A neutral Si vacancy (next to 3 C) in Si5C2Sn3 (Cm) (30-atom cell) was studied in MS-B86bl, where its density of states within about 0.4 eV of the Fermi level equals 0.239 states/eV per atom.